Formula & Space group & Functional & In 5s contribution to N(E_F) in states per eV per In atom & In 5p contribution to N(E_F) in states per eV per In atom \\
\hline
In (indium) & Cmcm, No. 63 & r²SCAN & 0.11 & 0.32 \\